VAlBi (space group P3_112)
functional: DFT-PBE
unit cell volume (9 atoms): 169.3 Å³

Mn2C (space group Pnnm)
functional: MS-PBEl
remark: doubtful
unit-cell volume (6 atoms): 62.05 Å³

InGa2AlSb4 (space group I-42m)
functional: sX-LDA
unit-cell volume: 468.1 Å³
number of formula units Z: 2
volume per atom: 29.26 Å³

CrFeS2 (space group P-3m1)
functional: DFT-PBE
cell volume V (4 atoms): 59.10 Å³
volume per atom: 14.78 Å³

AuNaTe4 (space group P2/c)
functional: DFT-PBE
volume of the unit cell (12 atoms): 408.5 Å³

CaCu2GeSe4 (space group I-42m)
functional: DFT-PBE
unit cell volume (16 atoms): 396.8 Å³
volume per atom: 24.80 Å³

Sn2SeTe (space group Pmn21)
functional: rev-vdW-DF2
volume of the unit cell: 237.9 Å³
number of atoms in the cell: 8

Ba2MgAgAl4 (space group C2/m)
functional: BEEF-vdW
cell volume (16 atoms): 458.4 Å³

zirconium dioxide (space group C2/m)
functional: optPBE-vdW
unit-cell volume (Z = 8): 364.4 Å³

Al4P3As (space group Pm)
functional: DFT-PBEsol
conventional cell volume: 168.4 Å³
number of formula units Z: 1

LuIn2 (space group P6/mmm)
functional: r2SCAN+SOC
cell volume: 71.97 Å³
number of atoms in the cell: 3

silver antimony selenide (space group R-3m)
functional: DFT-PBEsol
unit cell volume (hexagonal axes): 273.5 Å³
number of formula units Z: 3
volume per atom: 22.79 Å³